compound  space group  functional  remark  result
Sr2BeO3  Cmce  r2SCAN  -  volume of the conventional unit cell (48 atoms) 635.5 Å³
CaMgPCl  R-3m  PET-OMAD-S+D3(BJ) (machine-learned potential)  -  volume of the conventional unit cell (hexagonal axes, Z = 6) 527.6 Å³
cubic perovskite sodium tantalum oxide  -  PW91  -  cell volume V (Z = 1) 62.96 Å³; volume per atom 12.59 Å³
ruthenium oxide (Ru3O)  P-31c  PBEsol  -  unit cell volume (Z = 4) 193.7 Å³
Ca4SbAsO  P4/nmm  r2SCAN+rVV10  -  cell volume V 334.0 Å³; number of atoms in the cell 14
iridium sesquisulfide  Pbcn  SCAN  -  unit cell volume (Z = 4) 312.0 Å³
ScZn2Ga  P3  r2SCAN  -  cell volume 1350 Å³; number of formula units Z 20
barium strontium zirconium oxide (BaSrZr2O6)  Cmmm  r2SCAN  -  volume of the unit cell 289.4 Å³; number of atoms in the cell 20
intermetallic Pd5CuCd4  P4/mmm  r2SCAN  -  unit cell volume 162.7 Å³; number of atoms in the cell 10
ScIrCoB2  I-4m2  PBEsol  -  unit-cell volume (10 atoms) 110.5 Å³
CdZnO2  Pmc21  PBE  -  unit cell volume 116.5 Å³; number of formula units Z 2; volume per atom 14.57 Å³
Ge6SSe4Te  P3m1  r2SCAN  doubtful: it relaxed to a cell whose proportions differ from the given one's by over 8%  cell volume 288.3 Å³; number of atoms in the cell 12
CoRuGeSi  P4mm  LDA  -  unit cell volume 49.94 Å³; number of atoms in the cell 4
LiAlC2O6  R-3  r2SCAN  -  unit-cell volume (hexagonal axes, Z = 3) 258.6 Å³; volume per atom 8.621 Å³
hafnia  P4_2/nmc  r2SCAN+SOC  -  unit cell volume 66.51 Å³; number of formula units Z 2; volume per atom 11.08 Å³
intermetallic LiBaBi  Pnma  r2SCAN+rVV10  -  cell volume 383.5 Å³; number of atoms in the cell 12
cadmium zinc beryllium sulfide (CdZn2Be2S5)  P2_1  r2SCAN+rVV10  -  unit cell volume (20 atoms) 361.8 Å³
intermetallic La2Pt5Ga4  Fmmm  r2SCAN  -  unit-cell volume (Z = 4) 852.7 Å³
cobalt triantimonide skutterudite  -  SevenNet-0 (machine-learned potential)  -  cell volume 761.1 Å³; number of formula units Z 8
Ga4AlBAs6  P3m1  r2SCAN0  -  cell volume V (12 atoms) 250.5 Å³; volume per atom 20.88 Å³
iron(II) niobate  C2/m  r2SCAN  -  unit cell volume (Z = 2) 222.3 Å³; volume per atom 12.35 Å³
beryllium erbium chromium sulfide (BeEr3CrS7)  P6_3  PBE  -  cell volume 468.7 Å³; number of formula units Z 2
baddeleyite-type titania  P2_1/c  PBEsol  -  volume of the unit cell (Z = 4) 114.7 Å³
Cu2ZnSiSe2S2  C2  HSE06  -  volume of the conventional unit cell 317.0 Å³; number of formula units Z 2
francium silver protactinium selenide (FrAgPaSe3)  Cmcm  r2SCAN+rVV10  -  unit cell volume 748.8 Å³; number of atoms in the cell 24
Ca3UO6  R-3  r2SCAN+rVV10  -  unit cell volume (hexagonal axes, 60 atoms) 904.2 Å³
MgLi2SiO4  P-3m1  PBE  -  unit-cell volume (8 atoms) 88.91 Å³
CsGaTeSe  C2/c  r2SCAN  -  unit cell volume 2349 Å³; number of atoms in the cell 64
cesium yttrium tin sulfide (CsYSn2S6)  P6_3/mcm  PBE  -  cell volume V (20 atoms) 655.2 Å³
CdHg2S3  P3m1  Stillinger-Weber (force field)  -  cell volume V 150.2 Å³; number of atoms in the cell 6
hafnium titanium germanide (HfTiGe2)  Pmma  PBEsol  -  unit cell volume 135.2 Å³; number of formula units Z 2
MgGa2GeN4  I-4  vdW-DF-cx  -  conventional cell volume 189.9 Å³; number of formula units Z 2; volume per atom 11.87 Å³